First-principles data

We ran DFT (r2SCAN) on Ag12TeO7 [R-3] and found that its field gradient Vzz (Te) is 0.58 ×10²¹ V/m² and its field gradient's asymmetry (Te) is 0.00.

We ran DFT (r2SCAN) on LiPdGeO4 [#74] and found that its field gradient Vzz (Li) is 0.10 ×10²¹ V/m², its field gradient's asymmetry (Li) is 0.50, its quadrupole coupling size (Li) is 0.097 MHz, its highest NQR line (Li) is 0.050 MHz, its field gradient Vzz (Ge) is -2.85 ×10²¹ V/m² and its field gradient's asymmetry (Ge) is 0.09.